Simulation summary

Crystal	Symmetry	Case	Functional	Remark	Result
Hf<sub>2</sub>Ir<sub>3</sub>V	No. 166	-	DFT-r2SCAN	-	V quadrupolar coupling magnitude 4.05 MHz; highest V NQR frequency 0.868 MHz
RhRu<sub>3</sub>Y<sub>2</sub>	No. 166	-	DFT-r2SCAN	-	bare conduction-electron plasma energy E<sub>p</sub> 3.71 eV; lowest principal unscreened plasma frequency 2.87 eV; energy of the lowest plasmon mode 10.28 eV; plasmonic quality factor −ε<sub>1</sub>/ε<sub>2</sub> at 633 nm 0.47; solar absorptance at zero transmittance 31 %; visible light transmittance of a 10 nm film 13 %
CdIn<sub>2</sub>SeTe<sub>3</sub>	No. 1	-	DFT-PBEsol	doubtful	⟨ε<sub>∞</sub>⟩ 9.997; long-wavelength index of refraction (isotropic average) 3.162
Al<sub>2</sub>TaZr<sub>2</sub>	No. 127	-	DFT-r2SCAN	-	zirconium 4d occupation number per atom 3.2; occupied Zr 4d band center relative to the Fermi level -1.41 eV; tantalum 5d occupation number per atom 3.8; occupied Ta 5d band center relative to the Fermi level -1.20 eV; aluminum 3p occupation number per atom 2.4; occupied Al 3p band center relative to the Fermi level -2.02 eV
CaCu<sub>2</sub>Sr<sub>3</sub>	No. 123	-	BEEF-vdW	-	ΔE<sub>f</sub> -0.04 eV atom⁻¹
Mo<sub>2</sub>NbW	No. 216	-	mBEEF	-	volume per atom 15.8 Å³ per atom
1:2 ordered perovskite Ba<sub>3</sub>CaNb<sub>2</sub>O<sub>9</sub>	-	holes	HSE06+SOC	-	absolute Seebeck coefficient S(T = 900 K) at doping level N = 1e+18 cm⁻³ 844 uV/K; absolute Seebeck coefficient S(T = 900 K) at doping level N = 1e+19 cm⁻³ 645 uV/K; absolute Seebeck coefficient S(T = 900 K) at doping level N = 1e+20 cm⁻³ 447 uV/K; absolute Seebeck coefficient S(T = 900 K) at doping level N = 1e+21 cm⁻³ 248 uV/K
Fe<sub>4</sub>La<sub>3</sub>O<sub>12</sub>Y	No. 6	-	r²SCAN+U and HSE06	signs depend on the cell's orientation	piezoelectric constant d31 0.9 pC/N; piezoelectric constant d32 -0.3 pC/N; piezoelectric constant d33 -1.0 pC/N; piezoelectric constant d35 -0.5 pC/N